monoclinic GaAlInB2N5 (space group Cm) | PBEsol | cell volume V 187.7 Å³ | number of formula units Z 2
trigonal Pb4Cd2SeTe5 (space group P3m1) | r2SCAN | volume of the unit cell (12 atoms) 379.1 Å³
tetragonal Sc3Ru2Al (space group P4/mmm) | r2SCAN | volume of the conventional unit cell (Z = 1) 104.7 Å³
Ti4Ta3VN4 (space group I4mm) | SevenNet-0 (machine-learned potential) | cell volume V 306.7 Å³ | number of atoms in the cell 24